Simulation summary

Ba₂SeCl₂ (#164) by DFT-PBE → unit cell volume 173.9 Å³, number of formula units Z 1
CdZnP2S6 (C2) by rev-vdW-DF2 → unit cell volume 421.4 Å³, number of atoms in the cell 20, volume per atom 21.07 Å³